Calculated properties

When the 57Fe Mössbauer spectrum of Rb6ZnFeO5 in Cm is calculated with DFT (r2SCAN), the Fe isomer shift relative to α-Fe is 0.15 mm/s, the iron quadrupole splitting Δ is 1.76 mm/s, the Vzz(Fe) is 10.4 ×10²¹ V/m², the Fe-site field-gradient asymmetry parameter is 0.29 and the sphere-integrated spin moment of Fe is 3.18 μB.
When Rh2NbGa in I4/mmm is calculated with DFT (PBEsol), the crystallographic density Dx is 10.56 g/cm3, the E_compound − E_competing phases is -16 meV atom⁻¹ and the total density of states (TDOS) at EF is 0.40 per eV per atom.
We ran DFT (r2SCAN) on B2 PdZr in Pm-3m and found that its magnetization M is 0.00 μ_B/atom.
We ran r2SCAN+U on monoclinic Ba2MnO6H6 in P21/c and found that its electron occupation of the 5p subshell per barium atom is 5.9, its mean energy of the filled barium 5p states measured from the valence band edge is -11.98 eV, its electron occupation of the 3d subshell per manganese atom is 5.2, its mean energy of the filled manganese 3d states measured from the valence band edge is -2.52 eV, its electron occupation of the 2p subshell per oxygen atom is 5.2 and its mean energy of the filled oxygen 2p states measured from the valence band edge is -3.88 eV.